Calculated properties

PBEsol run on RuOs3Al8 (#71) finished: mean distance from Ru to its 14 nearest neighbours = 2.786 Å
r²SCAN run on Pt3GeSi5 (#44) finished: net moment = 0.00 μB per atom